Simulation summary

- HfNbTa₂Ge₂ (space group Cmcm, No. 63), at 2.5 GPa: DFT-PBEsol softest optical mode frequency at q = 0 (negative if unstable) -50.00 1/cm
- Ta4Rh (space group I4/m): DFT (r2SCAN) softest optical mode frequency at q = 0 (negative if unstable) 124.9 1/cm
- HfV₂C₂ (space group R3̄m, No. 166): DFT-PBEsol softest optical mode frequency at q = 0 (negative if unstable) 149.8 1/cm, basal-plane resistivity due to electron-phonon scattering at 300 K 27.62 micro-ohm cm, c-axis ρ_e-ph at 300 K 36.17 micro-ohm cm, EPC constant λ 0.271, mean free path l_e of conduction electrons at 300 K 7.699 nm
- AgCuZnSiSe₄ (space group I4̄, No. 82), +0.5% biaxial strain in the (100) plane: HSE12 softest optical mode frequency at q = 0 (negative if unstable) 52.74 1/cm
- LiBa₂CuSb₂ (space group P6̄m2, No. 187): DFT-PBEsol softest optical mode frequency at q = 0 (negative if unstable) 67.49 1/cm
- Cd₂Zn₂Se₃Te (space group Pm, No. 6), +4.5% shear strain between [001] and [010]: DFT (r2SCAN) softest optical mode frequency at q = 0 (negative if unstable) 34.77 1/cm
- LaAgMgIn₄ (space group P4/mmm, No. 123): PET-OMAD-S (machine-learned potential) softest optical mode frequency at q = 0 (negative if unstable) 50.96 1/cm
- TaW5 (space group Cmmm), at 3 GPa: EAM (force field) softest optical mode frequency at q = 0 (negative if unstable) 123.0 1/cm
- Pb₂SiGe₃ (space group Cm, No. 8): PET-OMat-S (machine-learned potential) softest optical mode frequency at q = 0 (negative if unstable) 34.78 1/cm
- Cd₃ZnO₄ (space group Cmmm, No. 65): DFT-PBEsol softest optical mode frequency at q = 0 (negative if unstable) 38.72 1/cm
- Al₂TaC₃ (space group P3̄m1, No. 164), -2% biaxial strain in the (10-10) plane: MACE-MPA-0 (machine-learned potential) softest optical mode frequency at q = 0 (negative if unstable) 83.59 1/cm
- Ba3HgN2O (space group P4/mmm): hybrid DFT (HSE06) softest optical mode frequency at q = 0 (negative if unstable) 37.98 1/cm